First-principles data

DFT (r2SCAN) predicts that CaCsH<sub>3</sub>O<sub>3</sub> [R3c, rhombohedral] has a volume of the conventional unit cell (hexagonal axes, Z = 6) of 641.8 Å³ and a volume per atom of 13.37 Å³. vdW-DF3-opt1 gives MgO<sub>6</sub>V<sub>2</sub> [P-31m, trigonal] a volume of the conventional unit cell (Z = 1) of 90.21 Å³. DFT (r2SCAN) predicts that Zr2CuSi [Pnma] has a volume of the conventional unit cell (Z = 8) of 560.0 Å³. DFT (r2SCAN) gives ClFH<sub>4</sub>Mg<sub>2</sub>Rb<sub>2</sub> [I4/mmm, tetragonal] a volume of the conventional unit cell (Z = 2) of 322.1 Å³ and a volume per atom of 16.10 Å³. MACE-MPA-0 (machine-learned potential) gives CrGa<sub>2</sub>Ti<sub>2</sub> [P4/mbm, tetragonal] a volume of the conventional unit cell of 158.2 Å³, a number of formula units Z of 2 and a volume per atom of 15.82 Å³. PET-MAD-S 1.6 (machine-learned potential) gives Au3In3N2As2 [P4mm] a volume of the conventional unit cell (Z = 1) of 197.5 Å³. DFT (PBEsol) gives W6C5 [C2/m] a volume of the conventional unit cell (22 atoms) of 237.8 Å³ and a volume per atom of 10.81 Å³. DFT (r2SCAN) gives NiRuSi<sub>3</sub>Ti [Pm, monoclinic] a volume of the conventional unit cell (Z = 2) of 156.5 Å³. r²SCAN+rVV10 predicts that SbSnTe<sub>3</sub> [R3m, rhombohedral] has a volume of the conventional unit cell (hexagonal axes) of 481.5 Å³ and a number of formula units Z of 3. SevenNet-l3i5 (machine-learned potential) gives GeO<sub>4</sub>Si [Pmn2<sub>1</sub>, orthorhombic] a volume of the conventional unit cell of 106.0 Å³ and a number of atoms in the cell of 12. DFT (PBE) predicts that osbornite (NTi) has a volume of the conventional unit cell of 76.72 Å³ and a number of atoms in the cell of 8. SevenNet-l3i5+D3(BJ) (machine-learned potential) gives Cd<sub>2</sub>MgO<sub>5</sub>Zn<sub>2</sub> [Cm, monoclinic] a volume of the conventional unit cell of 274.7 Å³ and a number of formula units Z of 2. MACE-MPA-0 (machine-learned potential) gives BiRu2AsO6 [R3] (remark: doubtful: it relaxed to a cell whose proportions differ from the given one's by over 8%) a volume of the conventional unit cell (hexagonal axes) of 383.7 Å³ and a number of formula units Z of 3. revTPSS predicts that LaN<sub>2</sub>Y [P4/mmm, tetragonal] has a volume of the conventional unit cell of 66.78 Å³, a number of formula units Z of 1 and a volume per atom of 16.69 Å³. r²SCAN-L gives HfInSSe [R3m, rhombohedral] a volume of the conventional unit cell (hexagonal axes) of 300.1 Å³, a number of atoms in the cell of 12 and a volume per atom of 25.01 Å³. DFT (PBEsol) predicts that CdCsNaO<sub>2</sub> [C2/c, monoclinic] has a volume of the conventional unit cell (Z = 4) of 376.2 Å³.